HSE06 run on Mg5SeS4 (112) [I4/mmm], top layer MgSe, then MgS, from the bulk band edges finished: valence band maximum below the vacuum level = 5.90 eV
r2SCAN+rVV10 with HSE06 band edges run on MgHg3Te4 [P-43m], Pm dopant on a Hg site (remark: 4f levels left out) finished: trap level E_t − E_v (+1/0) = 0.76 eV, trap depth E_c − E_t (+1/0) = 0.00 eV
r2SCAN+U run on Bi2FePd3O8 [P-1], at T = 600 K (remark: metallic, and in good metals electrons carry most of the heat; the lattice part leaves out scattering by electrons, so may be too high) finished: lattice thermal conductivity (k_L) = 2.4 W/(m K), lattice thermal conductivity κ_pure of isotopically pure material = 2.4 W/(m K), lattice thermal conductivity including grain-boundary scattering (100 nm grains) = 2.0 W/(m K), phononic thermal diffusivity = 0.78 mm²/s, ρc_v = 3.08 MJ/(m³ K), C_v-weighted anharmonic phonon linewidth as % of frequency = 3.7
r2SCAN run on Mg3AgAu6 [P2_1/m] finished: ρ × λ (worst axis) = 18.9 ×10⁻¹⁶ Ω m²
r2SCAN run on amorphous HfSiO4–Cu interface (remark: a learned potential made the glass) finished: work function of the separated electrode = 4.282 eV, unrelaxed work of separation = 0.787 J m-2
r2SCAN+rVV10 run on AuNb2S4 [P3m1] finished: real relative permittivity (n² − k²) at 633 nm = 12, imaginary part of the dielectric constant at a wavelength of 633 nm = 4.4
HSE06 with spin–orbit coupling run on Be2GeSiN4 [I-4], hole transport finished: Seebeck coefficient at 900 K and a carrier concentration of 1e+18 cm⁻³ = 795 μV K⁻¹, Seebeck coefficient at 900 K and a carrier concentration of 1e+19 cm⁻³ = 596 μV K⁻¹, Seebeck coefficient at 900 K and a carrier concentration of 1e+20 cm⁻³ = 399 μV K⁻¹, Seebeck coefficient at 900 K and a carrier concentration of 1e+21 cm⁻³ = 212 μV K⁻¹
OFR2 run on AuInS2 [I-42d] (remark: doubtful: it includes the strain energy of another functional's geometry) finished: E_f = -0.36 eV per atom
r2SCAN run on CoSn2/AlN(10-10) Schottky junction finished: specific interface energy γ_i = 2.03 J m-2
r2SCAN run on ZnBeS2 [Pmn21] finished: NLO coefficient d_powder = 4.76 pm/V, largest second-harmonic generation d coefficient for all-parallel polarisations = 6.91 pm/V, Miller coefficient = 0.064 pm/V
r2SCAN+U run on LiFeGe2O6 [C2/c], at 600 K finished: median mean free path Λ of thermal energy carriers = 13 nm, κ-weighted median phonon speed = 3.3 km s⁻¹, median heat-carrier lifetime = 3.5 ps
r2SCAN+rVV10 run on In4IBr3 [Cmmm] finished: electric field gradient V_zz at I = 1.21 ×10²¹ V/m², asymmetry parameter η of the I EFG tensor = 0.64, I quadrupolar coupling constant C_Q (absolute value) = 20.1 MHz, highest NQR transition frequency for I = 5.65 MHz
r2SCAN+rVV10 run on monolayer α-In2Se3 (tetrahedral In down) on Al(111) finished: unrelaxed work of separation W_sep = 0.329 J m-2, monolayer–substrate separation = 3.33 Å, work function Φ of the contact = 4.15 eV, sheet-induced vacuum level shift = 1.39 eV
r2SCAN+U run on Na2NiMn2O6 [C2/m] finished: magnetic moment = 0.36 Bohr magnetons per atom
PBEsol run on Pt2B [P6_3/mmc], +2.25% (0001) biaxial strain finished: density of states within about 0.2 eV of the Fermi energy = 0.575 states/eV per atom, average in-plane normal stress (+ tensile, − compressive) = 7.217 GPa
r2SCAN run on NiCu [Cm] finished: Ni 3d partial density of states at the Fermi level per eV per Ni atom = 1.23, Cu 3d partial density of states at the Fermi level per eV per Cu atom = 0.15
mBJ run on CsAs4N3O6 [P6/mmm], applied [1-100]–[11-20] shear of +3.6% finished: conduction-band effective mass = 0.54 mₑ
r2SCAN with HSE06 band edges run on Sr2ZnPdO5 [Cmc2_1], F dopant on an O site, Wyckoff position 4a (0, 0.36, 0.68) finished: unpaired electron number in the q = +1 state = 0.00, unpaired electron number in the q = 0 state = 1
r2SCAN+rVV10 run on AgAuGa2Te4 [I-4], at T = 300 K finished: median mean free path Λ of thermal energy carriers = 6.8 nm, κ-weighted median phonon speed = 1.3 km s⁻¹, median heat-carrier lifetime = 5.4 ps
MACE-MPA-0 (machine-learned potential) run on Ba4ZrTaRu2O12 [R-3m], -1% biaxial strain in the (0001) plane finished: strain energy = 1.895 meV atom⁻¹, average in-plane normal stress (+ tensile, − compressive) = -2.061 GPa
r2SCAN run on Ti3Se4 [C2/m] finished: average QTAIM charge of Ti = 1.51 e, average QTAIM charge of Se = -1.13 e
r2SCAN run on Gd2VZnAs2O2 [P-4m2] finished: ρ × λ (worst axis) = 312 ×10⁻¹⁶ Ω m², spin polarization P of the electric current = 96 %
r2SCAN+rVV10 run on RbGaSbH [P3m1] finished: calculated minimum direct energy gap = 1.10 eV, calculated E_g^SOC = 0.91 eV
r2SCAN run on NdCoSi [P4/nmm], non-spin-polarized finished: D_calc = 6.56 g/cc, N(E_F) = 0.131 per eV per atom